compound  space group  theory  bare Drude plasma energy [eV]  minimum unscreened plasma energy over polarizations [eV]  lowest plasmon energy [eV]  width Δ(ħω) of the transparency band above the plasmon [eV]  αs (opaque sample) [%]
YIrH3  Cmcm, No. 63  r2SCAN meta-GGA  4.40  0.71  2.51  0.00  53